First-principles data

formula, symmetry, system, theory, remark, result
m-hafnium oxide, -, strontium-calcium pair (Sr_Hf–Ca_Hf), HSE06, the host may rearrange around Ca_Hf–Sr_Hf(-1), total magnetic moment in charge state -1 1 μB
bixbyite indium oxide, Ia-3, molybdenum-aluminum pair (Mo_In–Al_In), HSE06, -, total magnetic moment in charge state +3 0 μB; total magnetic moment in charge state +2 1 μB; total magnetic moment in charge state +1 2 μB
zinc-blende InP, F-43m, O on P's site next to interstitial H, HSE06, -, total magnetic moment in charge state +2 0 μB
2H-molybdenum disulfide, -, vacancy-carbon pair (V_S–C_S), HSE06, -, total magnetic moment in charge state 0 0 μB; total magnetic moment in charge state -1 1 μB; total magnetic moment in charge state -2 2 μB
diamond cubic Si, Fd-3m, Au on Si's site next to interstitial Si, HSE06, Au_Si–Si_i(+1) has rearranged away from the named sites, total magnetic moment in charge state +1 0 μB
4H-silicon carbide, -, titanium-oxygen pair (Ti_Si–O_C), HSE06, -, total magnetic moment in charge state +2 0 μB; total magnetic moment in charge state +1 1 μB; total magnetic moment in charge state -1 1 μB
IGZO, P2/m, "vacancy-lithium pair (V_In–Li_Zn), alloy with ordered site occupancy", HSE06, Li_Zn–v_In can rearrange into a lower defect, total magnetic moment in charge state -3 1 μB
cubic calcium fluoride, -, hydrogen-sodium pair (Hᵢ–Na_Ca), HSE06, -, total magnetic moment in charge state +1 1 μB; total magnetic moment in charge state 0 0 μB; total magnetic moment in charge state -2 0 μB